crystal  space group  functional  elastic modulus c$_{11}$ [GPa]  elastic modulus c$_{12}$ [GPa]  elastic modulus c$_{13}$ [GPa]  elastic modulus c$_{22}$ [GPa]  elastic modulus c$_{23}$ [GPa]  elastic modulus c$_{33}$ [GPa]
Sr2MnAs2  Ibam  r2SCAN+rVV10  71.5  41.8  31.7  89.9  22.2  97.0